PBEsol run on FeCaO₂Cl in C2/m (remark: not the ground state) finished: cell volume = 311.1 Å³, number of atoms in the cell = 20, volume per atom = 15.55 Å³
PBE run on Cs2O in Pn-3m finished: cell volume = 274.7 Å³, number of atoms in the cell = 6
LDA run on Ga₃BP₄ in P4̄m2 finished: cell volume = 138.5 Å³, number of atoms in the cell = 8
AM05 run on Ba2Ca2BiTe2Br in I4/mmm finished: cell volume = 605.4 Å³, number of atoms in the cell = 16
r2SCAN run on TiGa₂Sr₂Ba₂TeO₁₂ in R3̄m finished: cell volume (hexagonal axes) = 750.6 Å³, number of atoms in the cell = 60
r2SCAN run on GaZr₃ in Pm3̄m finished: cell volume = 81.88 Å³, number of formula units Z = 1
r2SCAN run on Pd₃Zn₂Sr in P6/mmm finished: cell volume (6 atoms) = 109.4 Å³
PBE run on ordered Al₀.₅Ga₀.₅N in P3m1 finished: cell volume (4 atoms) = 44.87 Å³, volume per atom = 11.22 Å³